First-principles data

Calculations on niobium gallium carbide MAX phase with PBEsol (remark: without LO-TO splitting) yield a highest zone-center phonon of 657 cm⁻¹.

With Stillinger-Weber (force field), we obtain for Cd2Zn3SSe4 in R3m (-4.5% biaxial strain in the (11-20) plane, other dimensions held) (remark: without LO-TO splitting) a highest zone-center phonon of 457 cm⁻¹.

With MACE-MPA-0 (machine-learned potential), we obtain for Sc2CuGa2 in Amm2 (remark: without LO-TO splitting) a highest zone-center phonon of 237 cm⁻¹.

Calculations on ilmenite-type calcium tin oxide with PBEsol (remark: without LO-TO splitting) yield a highest zone-center phonon of 600 cm⁻¹.

With r²SCAN, we obtain for rhombohedral PdSiF<sub>6</sub> in R-3, #148 (remark: without LO-TO splitting) a highest zone-center phonon of 690 cm⁻¹.

Calculations on orthorhombic Pb<sub>2</sub>IrRhN<sub>2</sub> (lead iridium rhodium nitride) in Pmmm, #47 with r²SCAN (remark: without LO-TO splitting) yield a highest zone-center phonon of 834 cm⁻¹.

Calculations on cubic BaFeO<sub>3</sub> (barium iron oxide) in Pm-3m, #221 ((001) biaxial strain, ε = -0.75%) with PET-OMat-S (machine-learned potential) (remark: without LO-TO splitting) yield a highest zone-center phonon of 439 cm⁻¹.

With PET-OMat-S (machine-learned potential), we obtain for tetragonal intermetallic Sc<sub>4</sub>Fe in I4/m, #87 (remark: without LO-TO splitting) a highest zone-center phonon of 245 cm⁻¹.

Calculations on rhombohedral BaSrAsI in R3m, #160 (with the lattice vectors of BaSrSbI) with PBEsol (remark: without LO-TO splitting) yield a highest zone-center phonon of 127 cm⁻¹.

Calculations on AuBiS2 in R-3m with r²SCAN (remark: without LO-TO splitting) yield a highest zone-center phonon of 391 cm⁻¹.

With SevenNet-l3i5 (machine-learned potential), we obtain for kesterite-type Cu<sub>2</sub>ZnGeTe<sub>4</sub> (+2% [100] uniaxial strain) (remark: without LO-TO splitting) a highest zone-center phonon of 208 cm⁻¹.

Calculations on orthorhombic lanthanum gallate in Pnma, #62 with r²SCAN (remark: without LO-TO splitting) yield a highest zone-center phonon of 708 cm⁻¹.

With r2SCAN+rVV10, we obtain for monoclinic SnTi<sub>2</sub>S<sub>6</sub> (tin titanium sulfide) in C2/m, #12 (remark: without LO-TO splitting) a highest zone-center phonon of 385 cm⁻¹.

With BLYP, we obtain for trigonal Li<sub>4</sub>Se<sub>3</sub>S in P3m1, #156 (remark: without LO-TO splitting) a highest zone-center phonon of 308 cm⁻¹.

Calculations on BaMnSe3 in C2/c with r2SCAN+rVV10 (remark: has imaginary modes; without LO-TO splitting) yield a highest zone-center phonon of 274 cm⁻¹.

Calculations on cubic intermetallic Pt<sub>7</sub>Ni in Fm-3m, #225 with MACE-MPA-0 (machine-learned potential) (remark: without LO-TO splitting) yield a highest zone-center phonon of 198 cm⁻¹.

With PBEsol, we obtain for tetragonal intermetallic YScCu in P4/nmm, #129 (remark: without LO-TO splitting) a highest zone-center phonon of 257 cm⁻¹.

With PBEsol, we obtain for tetragonal CaScP (calcium scandium phosphide) in P4/nmm, #129 (remark: without LO-TO splitting) a highest zone-center phonon of 285 cm⁻¹.

With PBEsol, we obtain for Cu2AlBSe4 in I-4 (-1.5% uniaxial strain along [001]) (remark: without LO-TO splitting) a highest zone-center phonon of 550 cm⁻¹.

Calculations on tetragonal intermetallic CoPtNiGa in P4/nmm, #129 with PBEsol (remark: without LO-TO splitting) yield a highest zone-center phonon of 261 cm⁻¹.

Calculations on trigonal HgCdSe<sub>2</sub> (mercury cadmium selenide) in P3m1, #156 with r2SCAN+rVV10 (remark: without LO-TO splitting) yield a highest zone-center phonon of 185 cm⁻¹.

Calculations on Ti3Ga5 in Pmmm with MACE-MPA-0 (machine-learned potential) (remark: without LO-TO splitting) yield a highest zone-center phonon of 249 cm⁻¹.

With GFN1-xTB (tight binding), we obtain for ScAl4P5 in I-4 (remark: without LO-TO splitting) a highest zone-center phonon of 399 cm⁻¹.

With r²SCAN, we obtain for monoclinic LaMo<sub>2</sub>O<sub>7</sub>F in P2/c, #13 (remark: without LO-TO splitting) a highest zone-center phonon of 967 cm⁻¹.